Simulation summary

Within DFT-r2SCAN, LaPt2Zn in R-3m is found to have a resistivity times mean free path along worst axis of 30.9 ×10⁻¹⁶ Ω m².
Within DFT-r2SCAN, TiTaPt2 in Cmmm is found to have a resistivity times mean free path along worst axis of 18.3 ×10⁻¹⁶ Ω m².
intermetallic Sc6Ir5Zn in No. 71 was studied in DFT-r2SCAN, where its resistivity times mean free path along worst axis equals 27.2 ×10⁻¹⁶ Ω m².
SrNiBN in No. 129 was studied in DFT-r2SCAN, where its resistivity times mean free path along worst axis equals 255 ×10⁻¹⁶ Ω m².
Within r2SCAN+rVV10, yttrium tin arsenide (Y2SnAs) in No. 63 is found to have a resistivity times mean free path along worst axis of 56.7 ×10⁻¹⁶ Ω m².
lanthanum palladium phosphide (LaPdP) in No. 109 was studied in DFT-r2SCAN, where its resistivity times mean free path along worst axis equals 116 ×10⁻¹⁶ Ω m².
intermetallic V6WRh in No. 65 was studied in DFT-r2SCAN, where its resistivity times mean free path along worst axis equals 9.27 ×10⁻¹⁶ Ω m².
Pd7InAs2Te2 in No. 139 was studied in DFT-r2SCAN, where its resistivity times mean free path along worst axis equals 58.1 ×10⁻¹⁶ Ω m².
Within DFT-r2SCAN, intermetallic V2RuRh9 in No. 123 is found to have a resistivity times mean free path along worst axis of 16.0 ×10⁻¹⁶ Ω m².
intermetallic MgMn2Pd9 in No. 123 was studied in DFT-r2SCAN, where its resistivity times mean free path along worst axis equals 16.7 ×10⁻¹⁶ Ω m².
Within DFT-r2SCAN, intermetallic LaScIr2Al in No. 119 is found to have a resistivity times mean free path along worst axis of 17.4 ×10⁻¹⁶ Ω m².
hafnium tin phosphide (Hf6Sn2P) in No. 189 was studied in DFT-r2SCAN, where its resistivity times mean free path along worst axis equals 65.3 ×10⁻¹⁶ Ω m².
intermetallic Mg2Au3Zn5 in No. 36 was studied in DFT-r2SCAN, where its resistivity times mean free path along worst axis equals 22.4 ×10⁻¹⁶ Ω m².
Within DFT-r2SCAN, intermetallic ZrRhCu in No. 44 is found to have a resistivity times mean free path along worst axis of 24.7 ×10⁻¹⁶ Ω m².
Within DFT-r2SCAN, Sc3Ru3AsP2 in No. 189 is found to have a resistivity times mean free path along worst axis of 75.5 ×10⁻¹⁶ Ω m².
Within DFT-r2SCAN, BaPd2Zn in Pmmn is found to have a resistivity times mean free path along worst axis of 59.0 ×10⁻¹⁶ Ω m².